{"formula": "NiGaAlO4", "sg": "Imma, #74", "xc": "r2SCAN+U+rVV10", "Debye mean of the sound speeds [km/s]": 4.88, "highest sound speed in any direction [km/s]": 8.65, "lowest sound speed in any direction [km/s]": 3.65, "acoustic impedance of a polycrystal [MRayl]": 44.4, "least lattice thermal conductivity at 300 K by Cahill's model [W/(m K)]": 1.52}